First-principles data

r²SCAN predicts that NbO4Sr2 (Cmce) has a conventional cell volume of 409.1 Å³ and a number of atoms in the cell of 28.

PET-OMat-S (machine-learned potential) gives YTi3 (P63/mmc) a volume of the conventional unit cell (8 atoms) of 166.3 Å³.

GGA-PBEsol gives GeMg4O8Si (F-43m) a conventional cell volume of 545.6 Å³, a number of formula units Z of 4 and a volume per atom of 9.743 Å³.

r²SCAN predicts that GaInMg2 (P4/mmm) has a cell volume V of 82.48 Å³ and a number of formula units Z of 1.

optB88-vdW gives AuCN (P6mm) a cell volume V (Z = 1) of 49.24 Å³.

r²SCAN+rVV10 gives Al2Na2SSe5Si2Te2 (P1) a volume of the conventional unit cell of 386.8 Å³, a number of atoms in the cell of 14 and a volume per atom of 27.63 Å³.

r²SCAN predicts that AsFMn2 (P-6m2) has a cell volume (4 atoms) of 66.88 Å³ and a volume per atom of 16.72 Å³.

r²SCAN gives Sc4Fe7Ge6 (Im-3m) a unit cell volume of 502.5 Å³, a number of formula units Z of 2 and a volume per atom of 14.78 Å³.

MACE-MPA-0 (machine-learned potential) predicts that As2CoV (Pmn21) has a unit cell volume of 117.4 Å³ and a number of atoms in the cell of 8.

GGA-PBEsol predicts that GeI6K2 (I4/m) has a volume of the conventional unit cell of 669.1 Å³, a number of formula units Z of 2 and a volume per atom of 37.17 Å³.

r²SCAN predicts that BaPb4SrTe6 (C2/m) has a volume of the conventional unit cell (24 atoms) of 888.0 Å³.

LDA predicts that D019 WIr3 (P63/mmc) has a volume of the unit cell of 112.0 Å³ and a number of atoms in the cell of 8.

GGA-PBE gives S3W (Pm-3m) a unit-cell volume (4 atoms) of 102.8 Å³.

r²SCAN predicts that NaTa7Sn2C6 (R3m) has a unit cell volume (hexagonal axes) of 663.4 Å³ and a number of atoms in the cell of 48.

BEEF-vdW predicts that AsC2CdNb4 (P-6m2) has a volume of the unit cell of 122.6 Å³ and a number of atoms in the cell of 8.

GGA-PBE gives AsNbPTa (Pc) a unit cell volume of 134.3 Å³ and a number of atoms in the cell of 8.